Computed values

With r2SCAN, we obtain for Mg2CoSn (space group P63/mmc) (-1% uniaxial strain along [11-20]) a ⟨ε⊥⟩ of 0.318 %.
Calculations on Zr2Mo2CN3 (space group Imm2, orthorhombic) (uniaxial strain ∥ [010]: -0.5%) with SevenNet-l3i5 (machine-learned potential) yield an atomic volume of 11.8 A^3/atom.
Calculations on CaNi2P4 (space group Fddd) with r2SCAN yield an electric field gradient Vzz at Ca of 1.57 ×10²¹ V/m², a ηQ(Ca) of 0.78, an unsigned quadrupole coupling constant (QCC) of Ca of 1.55 MHz, a highest ν_NQR(Ca) of 0.310 MHz, an electric field gradient Vzz at Ni of -1.93 ×10²¹ V/m² and a ηQ(Ni) of 0.52.
With r2SCAN, we obtain for SmNi4Sn2 (space group I4/mcm, tetragonal) a lightness in the CIE L*a*b* color space of 74, a redness (a*) of 3, a CIELAB yellow-blue coordinate b* of 3 and a C* of 4.
Calculations on Mo2SiP (space group Pmn21, orthorhombic) with PET-MAD-S 1.6 (machine-learned potential) yield a K0 of 199 GPa.
Calculations on L12 NbRh3 with SCAN yield a polycrystalline shear modulus G of 167 GPa, an isotropic Young's modulus of 419 GPa, an effective isotropic Poisson ratio of 0.252, a c11 of 450 GPa, a c12 of 198 GPa and a c13 of 198 GPa.
Calculations on Cu3In (space group Pm-3m, cubic) (lattice fixed to that of Ag3In) with PBEsol yield a lowest q = 0 optical phonon frequency ν_opt (minus sign if imaginary) of -46.67 cm^-1.
Calculations on C15H17ClN2 (space group P-1) with r2SCAN+rVV10 yield an electron effective mass along an axis tilted 6 degrees from [101] of 9.0 m_0, a me* at 10° from the (010) plane normal of 12 m_0 and an electron effective mass along an axis tilted 18 degrees from [10−1] of 22 m_0.
Calculations on BiAlV2O8 (space group P-3m1, trigonal) with r2SCAN yield a formation energy from the elements of -2.41 eV/atom.
Calculations on amorphous In93Si7 oxide with r2SCAN+rVV10 (remark: a learned potential made the glass; this method failed its lab check; its conductivities tend to be low) yield a thermal conductivity at 100 K from Allen-Feldman theory of 0.426 W/m-K, a thermal conductivity at 150 K from Allen-Feldman theory of 0.554 W/m-K, a thermal conductivity at 200 K from Allen-Feldman theory of 0.642 W/m-K, a thermal conductivity at 250 K from Allen-Feldman theory of 0.702 W/m-K, a thermal conductivity at 400 K from Allen-Feldman theory of 0.791 W/m-K and a thermal conductivity at 500 K from Allen-Feldman theory of 0.818 W/m-K.
Calculations on Ba2BiSbO6 (space group R-3) (-2% biaxial strain in the (0001) plane) with PBEsol yield a lowest q = 0 optical phonon frequency ν_opt (minus sign if imaginary) of -64.46 cm^-1, an average electronic part of the relative permittivity of 5.473, a long-wavelength index of refraction (isotropic average) of 2.339 and an optical anisotropy Δn (ne − no) of -0.002.
Calculations on Na2Ni2MnO6 (space group C2/m, monoclinic) with r2SCAN+SOC yield a mL(Ni) with the spin axis along [1 0 −0.54] of 0.014 Bohr magnetons, a mL(Mn) with the spin axis along [1 0 −0.54] of -0.014 Bohr magnetons, a mL(Ni) with the spin axis along [0.87 0 1] of 0.054 Bohr magnetons and a mL(Mn) with the spin axis along [0.87 0 1] of -0.014 Bohr magnetons.
With r2SCAN+U+rVV10, we obtain for KTlFeBr5 (space group C2/c, monoclinic) a magnitude of ms(Fe) with SOC of 3.86 Bohr magnetons.
Calculations on Ta3ReC2 (space group P4mm, tetragonal) with r2SCAN yield a Fermi velocity (RMS average) of 4.96 10⁵ m/s, a ħω_p,a of 5.29 eV, an intraband plasma frequency for b-axis polarisation of 5.29 eV and a c-axis plasma energy ħω_p of 5.33 eV.
Calculations on ZnSeF (space group C2, monoclinic) ((001) in-plane biaxial strain of +0.8%) with r2SCAN+D3(BJ)-ATM yield an atomic volume of 20.4 A^3/atom.
Calculations on C12H11N3O3 (space group P-1, triclinic) with r2SCAN+rVV10 yield an E above hull of 323 meV/atom, an atomisation energy per atom of 4.98 eV/atom and a calculated density of 1.55 g/cm^3.
Calculations on Sr2Pt4SnGe3 (space group P-4m2) with r2SCAN yield an atomic volume of 20.5 A^3/atom.
Calculations on Y4Se7S (space group P1, triclinic) with r2SCAN yield a modulus of rigidity (G) of 42.2 GPa, a modulus of elasticity of 107 GPa, a Poisson's ratio of 0.26, a calculated density of 5.69 g/cm^3, a hydrostatic bulk modulus of 74.9 GPa and a universal anisotropy of 0.47.
With PBEsol, we obtain for CaIrAg (space group Imma, orthorhombic) a lowest q = 0 optical phonon frequency ν_opt (minus sign if imaginary) of 76.03 cm^-1, an electron-phonon coupling strength λ of 0.827 and an electron mean free path at room temperature of 3.884 nm.
With r2SCAN, we obtain for Ir2ZnB2 (space group I4/mmm) a Tc with μ* = 0.10 of 0.00 K and a Tc with μ* = 0.16 of 0.00 K.
Calculations on SbAs3Te6 (space group P21/m) with r2SCAN+rVV10 yield an energy offset between the first and second valence bands of 0.09 eV.
Calculations on C24H22Br6N4O2Pt (space group P-1, triclinic) with HSE06 yield a calculated energy band gap of 2.96 eV.
Calculations on Cd5OS4 (space group I-4m2) with r2SCAN yield an electric field gradient Vzz at O of -6.55 ×10²¹ V/m², a ηQ(O) of 0.00, an unsigned quadrupole coupling constant (QCC) of O of 4.05 MHz and a highest ν_NQR(O) of 1.22 MHz.
Calculations on Hg2BrI (space group P42cm, tetragonal) with r2SCAN+D3(BJ) yield a lowest q = 0 optical phonon frequency ν_opt (minus sign if imaginary) of -94.44 cm^-1.
Calculations on ZrNbGe (space group I4/mmm) with MACE-MPA-0 (machine-learned potential) yield a K0 of 151 GPa.
With HSE06, we obtain for RhAsSe (space group P213, cubic) a calculated energy band gap of 1.52 eV.
With r2SCAN, we obtain for SrPd2Ge (space group P63/mmc) a reflectance (λ = 450 nm) of 42 %, a reflectance (λ = 550 nm) of 47 %, a reflectance (λ = 633 nm) of 60 % and a reflectance (λ = 650 nm) of 66 %.
Calculations on La2Pt4ZnSi3 (space group P-4m2, tetragonal) with r2SCAN yield an unscreened Drude plasma frequency ħω_p of 4.06 eV, a lowest unscreened intraband plasma energy over electric-field directions of 2.33 eV, a ħω of the lowest plasmon of 15.30 eV, a plasmonic FOM (−Re ε/Im ε) at 633 nm of 0.08, an αs (opaque sample) of 43 % and a daylight transmission at 10 nm thickness of 36 %.
Calculations on Mg2Pd3Au4 (space group C2/m, monoclinic) with r2SCAN yield a Pd 4d projected DOS at the Fermi level (states/eV per Pd atom) of 0.26 and an Au 5d projected DOS at the Fermi level (states/eV per Au atom) of 0.076.
With phonons alone in PBEsol, with the spins held in order, at 300 K, we obtain for Mn2Co4GaGe (space group R-3m, rhombohedral) a resistivity due to electron-phonon scattering at room temperature of 21.90 μΩ-cm.
With r2SCAN+D3(BJ)-ATM, we obtain for In2Al2PAs3 (space group R3m, rhombohedral) (+1.12% shear, axes [1-100] and [11-20]) a strain energy Es of 0.396 meV/atom and a shearing stress of 0.460 GPa.
Calculations on BaSrMo2O8 (space group Pm, monoclinic) ((100) in-plane biaxial strain of +0.8%) with PET-OMAD-S (machine-learned potential) yield a lowest q = 0 optical phonon frequency ν_opt (minus sign if imaginary) of 37.83 cm^-1.